Simulation summary

Task: estimate the GGA-PBE result for Mo₃ZrNb₂N₆ (P3m1).
Answer: unit cell volume (Z = 1) 128.3 Å³

Q: What does r²SCAN give for Ca₂Cu₃In₅ (Cmc2₁)?
A: The conventional cell volume is 847.6 Å³ and the number of atoms in the cell is 40.

Task: estimate the SevenNet-0 (machine-learned potential) result for DyPd2In (Fm-3m).
Answer: unit cell volume 314.9 Å³ and number of atoms in the cell 16

Task: estimate the HSE result for Sr₂ZnCd₃Sn₂Si₂ (C2).
Answer: unit cell volume 494.1 Å³ and number of formula units Z 2

Task: estimate the MACE-MPA-0 (machine-learned potential) result for FePd₂PtNi₄ (P4mm).
Answer: cell volume V (8 atoms) 103.3 Å³

Task: estimate the GGA-PBE result for AlB2-type TaB2 (P6/mmm).
Answer: cell volume V 27.68 Å³, number of formula units Z 1 and volume per atom 9.226 Å³

Q: What does GGA-PBEsol give for SrCaSe₄ (P4/mmm)?
A: The cell volume (6 atoms) is 165.1 Å³ and the volume per atom is 27.51 Å³.

Task: estimate the r2SCAN+D4 result for SbONCl₈ (P1).
Answer: cell volume V 302.9 Å³, number of formula units Z 1 and volume per atom 27.54 Å³

Task: estimate the GGA-PBEsol result for Ga5P2AsSb2 (R3m).
Answer: unit-cell volume (hexagonal axes) 1435 Å³ and number of atoms in the cell 60

Task: estimate the GGA-PBEsol result for TiW₃ (Fm3̄m).
Answer: cell volume V (Z = 4) 248.1 Å³

Q: What does PET-OMAD-S (machine-learned potential) give for TiO₂ (Fd3̄m)?
A: The conventional cell volume (24 atoms) is 578.1 Å³.

Q: What does GGA-PBEsol give for SrCaZrTiO₆ (Pmm2)?
A: The unit cell volume is 130.8 Å³ and the number of formula units Z is 1.

Task: estimate the GGA-PBEsol result for YNi₄Si (Cmmm).
Answer: cell volume (Z = 2) 157.5 Å³ and volume per atom 13.13 Å³

Task: estimate the r²SCAN result for Ti₂Sn₃O₁₀ (Cmm2).
Answer: unit cell volume (Z = 4) 685.8 Å³

Task: estimate the GGA-PBEsol result for MgCd2Hg3Te6 (P3m1).
Answer: conventional cell volume 411.5 Å³ and number of formula units Z 1

Q: What does GGA-PBEsol give for Al₂Au (I4/mcm)?
A: The volume of the conventional unit cell (Z = 4) is 206.1 Å³ and the volume per atom is 17.18 Å³.

Task: estimate the r2SCAN0 result for Ti₂PdPtGe₂ (P4̄m2).
Answer: unit cell volume (6 atoms) 102.3 Å³

Task: estimate the GGA-PBEsol result for Ba₄Sr₆PdAu (Pmmm).
Answer: volume of the conventional unit cell 582.1 Å³ and number of formula units Z 1

Task: estimate the GGA-PBE result for Cs₄S (Pm3̄m).
Answer: cell volume 360.1 Å³ and number of formula units Z 1

Q: What does rev-vdW-DF2 give for HfTiPtS₆ (P3m1)?
A: The cell volume (Z = 1) is 179.3 Å³ and the volume per atom is 19.92 Å³.

Q: What does GGA-PBE give for NbNiSi (F4̄3m)?
A: The unit cell volume (12 atoms) is 182.9 Å³ and the volume per atom is 15.24 Å³.

Task: estimate the GGA-PBE result for CaCd₂As₂ (P3̄m1).
Answer: unit cell volume (5 atoms) 124.1 Å³ and volume per atom 24.82 Å³

Task: estimate the revPBE result for zircon LuVO₄.
Answer: volume of the unit cell 321.8 Å³ and number of formula units Z 4

Task: estimate the r2SCAN+U result for NiTiSi₂O₇ (P1).
Answer: conventional cell volume 118.4 Å³ and number of formula units Z 1

Q: What does MS0 give for TaNbPd2 (P4/mmm)?
A: The cell volume (4 atoms) is 63.09 Å³.

Task: estimate the MACE-MPA-0 (machine-learned potential) result for Sc₃Bi₂AgSe₈ (R3m).
Answer: unit cell volume (hexagonal axes, 42 atoms) 1184 Å³

Q: What does rev-vdW-DF2 give for La₃S₄ (I4̄3d)?
A: The unit-cell volume is 655.8 Å³, the number of atoms in the cell is 28 and the volume per atom is 23.42 Å³.

Task: estimate the r²SCAN result for ZrTaSi2AsS (P4/nmm).
Answer: volume of the conventional unit cell 199.2 Å³ and number of formula units Z 2

Q: What does r²SCAN give for Pd4B (I41/amd)?
A: The cell volume (Z = 4) is 274.2 Å³.

Q: What does GFN1-xTB (tight binding) give for CSi₅N₈ (R3̄m)?
A: The conventional cell volume (hexagonal axes, 42 atoms) is 355.1 Å³ and the volume per atom is 8.456 Å³.

Task: estimate the HSE12s result for CrMn2AlB4 (Pmmm).
Answer: cell volume (8 atoms) 64.65 Å³

Q: What does r2SCAN+rVV10 give for PdZrF8 (P21/c)?
A: The unit cell volume is 1011 Å³ and the number of atoms in the cell is 80.